Calculated properties

EuNb₈O₁₄ (space group Pbam) by DFT (r2SCAN) → energy above hull 0.0 meV/atom, cohesive energy 6.82 eV/atom, states at Fermi level 0.18 per eV per atom, unenhanced Sommerfeld coefficient 9.7 mJ/(mol K²), density 6.58 g/cm³
V₂Ni₆Pd (space group C2/m) by DFT (r2SCAN) → energy above hull 46 meV/atom, cohesive energy 4.76 eV/atom, states at Fermi level 0.82 per eV per atom, unenhanced Sommerfeld coefficient 17.37 mJ/(mol K²), density 9.11 g/cm³
YSc₂ZnN (space group P4/mmm) by DFT (r2SCAN) → energy above hull 57 meV/atom, cohesive energy 4.70 eV/atom, states at Fermi level 0.56 per eV per atom, unenhanced Sommerfeld coefficient 6.55 mJ/(mol K²), density 4.64 g/cm³
delafossite platinum cobalt oxide (CoPtO2) by DFT (r2SCAN) → energy above hull 0.0 meV/atom, cohesive energy 5.10 eV/atom, states at Fermi level 0.10 per eV per atom, unenhanced Sommerfeld coefficient 0.92 mJ/(mol K²), density 11.61 g/cm³, formation energy with spin-orbit coupling -1.074 eV/atom
SrCa₂Au₂ (space group P4/mbm) by DFT (r2SCAN) → energy above hull 54 meV/atom, cohesive energy 3.24 eV/atom, states at Fermi level 0.79 per eV per atom, unenhanced Sommerfeld coefficient 9.30 mJ/(mol K²), density 6.52 g/cm³, formation energy with spin-orbit coupling -0.688 eV/atom
Ni₈Rh₂Ge (space group C2/m) by DFT (r2SCAN) → energy above hull 74 meV/atom, cohesive energy 4.78 eV/atom, states at Fermi level 1.03 per eV per atom, unenhanced Sommerfeld coefficient 26.6 mJ/(mol K²), density 9.89 g/cm³
AgAu₆Bi (space group P4/mmm) by DFT (r2SCAN) → energy above hull 73 meV/atom, cohesive energy 3.17 eV/atom, states at Fermi level 0.30 per eV per atom, unenhanced Sommerfeld coefficient 5.68 mJ/(mol K²), density 16.41 g/cm³, formation energy with spin-orbit coupling 0.080 eV/atom
Fe₅CoPt₄ (space group Pmmm) by DFT (r2SCAN) → energy above hull 51 meV/atom, cohesive energy 5.34 eV/atom, states at Fermi level 0.59 per eV per atom, unenhanced Sommerfeld coefficient 13.8 mJ/(mol K²), density 13.76 g/cm³, formation energy with spin-orbit coupling -0.253 eV/atom
Zr2PtSi (space group Amm2) by DFT (r2SCAN) → energy above hull 77 meV/atom, cohesive energy 6.45 eV/atom, states at Fermi level 0.88 per eV per atom, unenhanced Sommerfeld coefficient 8.32 mJ/(mol K²), density 8.95 g/cm³, formation energy with spin-orbit coupling -1.025 eV/atom
AuIn₂Ga (space group R3m) by DFT (r2SCAN) → energy above hull 135 meV/atom, cohesive energy 2.86 eV/atom, states at Fermi level 0.34 per eV per atom, unenhanced Sommerfeld coefficient 3.20 mJ/(mol K²), density 8.80 g/cm³, formation energy with spin-orbit coupling -0.107 eV/atom
Cu₆Au₂Ga (space group C2/m) by DFT (r2SCAN) → energy above hull 75 meV/atom, cohesive energy 3.67 eV/atom, states at Fermi level 0.27 per eV per atom, unenhanced Sommerfeld coefficient 5.76 mJ/(mol K²), density 11.46 g/cm³, formation energy with spin-orbit coupling -0.006 eV/atom
Mg₂Ag₃Zn (space group Cmmm) by DFT (r2SCAN) → energy above hull 11 meV/atom, cohesive energy 2.40 eV/atom, states at Fermi level 0.23 per eV per atom, unenhanced Sommerfeld coefficient 3.24 mJ/(mol K²), density 7.07 g/cm³
Pd3PtSe4 (space group P42/m) by DFT (r2SCAN) → energy above hull 1 meV/atom, cohesive energy 3.90 eV/atom, states at Fermi level 0.04 per eV per atom, unenhanced Sommerfeld coefficient 0.80 mJ/(mol K²), density 8.57 g/cm³, formation energy with spin-orbit coupling -0.378 eV/atom
La8GeSb3Te4 (space group R-3m) by r2SCAN+rVV10 → energy above hull 5 meV/atom, cohesive energy 5.19 eV/atom, states at Fermi level 0.42 per eV per atom, unenhanced Sommerfeld coefficient 15.7 mJ/(mol K²), density 6.30 g/cm³, formation energy with spin-orbit coupling -1.674 eV/atom
YbPdAl (space group Pnma) by DFT (r2SCAN) → energy above hull 0.0 meV/atom, cohesive energy 4.09 eV/atom, states at Fermi level 0.91 per eV per atom, unenhanced Sommerfeld coefficient 6.42 mJ/(mol K²), density 8.65 g/cm³, formation energy with spin-orbit coupling -0.872 eV/atom
CaCo₃Ga₂ (space group P6/mmm) by DFT (r2SCAN) → energy above hull 123 meV/atom, cohesive energy 3.83 eV/atom, states at Fermi level 0.46 per eV per atom, unenhanced Sommerfeld coefficient 6.54 mJ/(mol K²), density 6.51 g/cm³
CeCr6S8 (space group R-3) by DFT (r2SCAN) → energy above hull 41 meV/atom, cohesive energy 4.37 eV/atom, states at Fermi level 0.20 per eV per atom, unenhanced Sommerfeld coefficient 7.0 mJ/(mol K²), density 4.26 g/cm³
BaRh₂SnP (space group I4mm) by DFT (r2SCAN) → energy above hull 0.0 meV/atom, cohesive energy 4.84 eV/atom, states at Fermi level 0.40 per eV per atom, unenhanced Sommerfeld coefficient 4.75 mJ/(mol K²), density 7.22 g/cm³, formation energy with spin-orbit coupling -0.921 eV/atom
Mo₂Mn₃Fe (space group P6₃/mmc) by DFT (r2SCAN) → energy above hull 144 meV/atom, cohesive energy 4.12 eV/atom, states at Fermi level 0.75 per eV per atom, unenhanced Sommerfeld coefficient 10.62 mJ/(mol K²), density 8.86 g/cm³
V₁₃W₃ (space group Amm2) by DFT (r2SCAN) → energy above hull 15 meV/atom, cohesive energy 5.31 eV/atom, states at Fermi level 1.41 per eV per atom, unenhanced Sommerfeld coefficient 53.3 mJ/(mol K²), density 9.16 g/cm³, formation energy with spin-orbit coupling -0.021 eV/atom
Pd₃Cu₂In₂ (space group C2/m) by DFT (r2SCAN) → energy above hull 67 meV/atom, cohesive energy 3.91 eV/atom, states at Fermi level 0.33 per eV per atom, unenhanced Sommerfeld coefficient 5.39 mJ/(mol K²), density 10.38 g/cm³
CaMgGa (space group P-62m) by DFT (r2SCAN) → energy above hull 0.0 meV/atom, cohesive energy 2.61 eV/atom, states at Fermi level 0.62 per eV per atom, unenhanced Sommerfeld coefficient 4.35 mJ/(mol K²), density 3.06 g/cm³
TaV₂Rh (space group P4₂/mmc) by DFT (r2SCAN) → energy above hull 79 meV/atom, cohesive energy 5.97 eV/atom, states at Fermi level 0.57 per eV per atom, unenhanced Sommerfeld coefficient 5.36 mJ/(mol K²), density 10.88 g/cm³, formation energy with spin-orbit coupling -0.290 eV/atom
La₈CoIrPt₂ (space group P2/m) by DFT (r2SCAN) → energy above hull 79 meV/atom, cohesive energy 5.13 eV/atom, states at Fermi level 0.70 per eV per atom, unenhanced Sommerfeld coefficient 19.7 mJ/(mol K²), density 7.46 g/cm³, formation energy with spin-orbit coupling -0.563 eV/atom